Q: What does harmonic phonons (r2SCAN+U, with PBE+U's Born charges) give for cubic CsRbNi₂F₆ (cesium rubidium nickel fluoride) (space group Fm3̄m) (element: Ni)?
A: The zero-point vibrational energy (ZPVE) calculated with r2SCAN+U is 40.7 meV atom⁻¹, the vibrational entropy at 298 K (r2SCAN+U) is 276 J/(mol K), the harmonic lattice specific heat at T = 298 K at the r²SCAN+U level is 225 J/(mol K), the centroid of the Ni partial vibrational DOS (r2SCAN+U) is 209 cm^-1 and the r2SCAN+U rms vibrational amplitude of Ni per Cartesian direction at 298 K is 0.074 Å.